With r²SCAN+rVV10 shifted to the HSE06 gap, we obtain for C20H28CuNa2O26 (C2/m) a refractive index at 589 nm (at 25° from a) of 1.44, a refractive index at 589 nm (at 38° from c) of 1.71 and a refractive index at 589 nm (along b) of 1.74.
Calculations on ReI3 (P21/m, no. 11) with r²SCAN+rVV10 shifted to the HSE06 gap yield a refractive index at 589 nm (at 25° from a) of 2.71, a refractive index at 589 nm (at 45° from c) of 3.24 and a refractive index at 589 nm (along b) of 3.29.
With r²SCAN shifted to the HSE06 gap, we obtain for CaSnF4 (P4/mmm, no. 123) a refractive index at 589 nm (across c) of 1.77 and a refractive index at 589 nm (along c) of 1.75.
Calculations on RbScPb (P4/nmm, no. 129) with r²SCAN shifted to the HSE06 gap yield a refractive index at 589 nm (across c) of 3.72 and a refractive index at 589 nm (along c) of 3.00.